CsSnBr2Cl in #123 by r2SCAN+rVV10 -> volumetric mass density 4.03 g/cm³, formation energy with respect to competing phases 14 meV atom⁻¹, E_coh per atom 3.17 eV/atom